Simulation summary

2H-tantalum ditelluride | r2SCAN+rVV10 | bulk modulus 35 GPa